Compound, Space group, Functional, Result
hcp Cu, P63/mmc, r2SCAN meta-GGA, unit-cell volume 22.90 Å³; number of atoms in the cell 2; volume per atom 11.45 Å³
tetragonal MoPt2, "I4/mmm, No. 139", HSE06 hybrid DFT, unit cell volume 91.51 Å³; number of atoms in the cell 6
tetragonal Ba2TaNb4O9, "P4/mmm, No. 123", r2SCAN meta-GGA, cell volume V 213.9 Å³; number of formula units Z 1
wurtzite cadmium selenide, "P63mc, No. 186", PW91, unit cell volume 117.9 Å³; number of formula units Z 2
CuGaSSe, I212121, SevenNet-0 (machine-learned potential), conventional cell volume 331.9 Å³; number of formula units Z 4
KHgCl3, Pm-3m, RPBE, unit cell volume 159.9 Å³; number of formula units Z 1
trigonal WTa2V3C3, "P3m1, No. 156", HSE06 hybrid DFT, unit cell volume 107.3 Å³; number of atoms in the cell 9; volume per atom 11.93 Å³
orthorhombic K2Hg3Sn2S8, "Aea2, No. 41", HSE06 hybrid DFT, volume of the unit cell 1750 Å³; number of atoms in the cell 60
tetragonal Cd4GeS5, "I4/mmm, No. 139", MS1, volume of the conventional unit cell (Z = 2) 410.4 Å³
rhombohedral VAl2Mo2C5, "R3m, No. 160", GGA-PBEsol, "volume of the unit cell (hexagonal axes, 30 atoms) 289.3 Å³"
orthorhombic Sn4SiCGe4, "Imm2, No. 44", GGA-PBEsol, unit-cell volume 476.5 Å³; number of formula units Z 2
monoclinic Cs2Hg2Br2I3Cl, "Pm, No. 6", GGA-PBEsol, conventional cell volume (10 atoms) 432.5 Å³